At the PBE+U level, monoclinic NaInV₂O₆ (space group #15) shows a net moment per formula unit of 0.00 μB.

According to r2SCAN, CaAl2Si2-type BaMg₂As₂ has a total spin moment of 0.00 μB/formula unit.

According to r2SCAN+rVV10, ZnBeTe2 (space group P-4m2) has a total magnetic moment of 0.00 μB/formula unit.

According to r2SCAN, orthorhombic Li₃Mn₅Ni₅Ge₅ (space group #59) has a net magnetisation of 0.00 μB per formula unit.